crystal & symmetry & theory & result \\
\hline
Im-3m Ta(110) on P63/mmc SrCuAs(11-20) & - & r²SCAN+rVV10 & shortest interfacial contact distance 2.52 Å; interface dipole (ID) 1.82 eV \\
monoclinic Ca2Au2Ga3 & C2/m, No. 12 & r²SCAN & elastic stiffness C11 114 GPa; elastic stiffness C12 51.2 GPa; elastic stiffness C13 41.3 GPa; elastic stiffness C22 125 GPa; elastic stiffness C23 56.9 GPa; elastic stiffness C33 100 GPa \\